First-principles data

CePO4 [P21/c] by r2SCANh -> site-resolved spin magnetic moment of Ce 0.95 Bohr magnetons